DFT results

At the DFT-r2SCAN level, monoclinic PuScK₂O₄ [P2/m] shows a total magnetic moment of 0.00 μB per formula unit.